When Sc2S3 (Fddd) is measured, the band gap is 2.78 eV.
Q: What does HSE06 hybrid DFT give for Sc2S3 (C2/c)?
A: The calculated widest gap near the Fermi level is 1.946 eV and the calculated gap between filled and empty levels is 1.946 eV.